{"compound": "cubic Ba2DySbO6", "space_group": "Fm-3m", "system": "K at the Ba position", "method": "r²SCAN with HSE06 band edges", "remark": "further charges may be stable", "number of unpaired electrons per defect of charge 0": 1, "number of unpaired electrons per defect of charge -1": 0.00}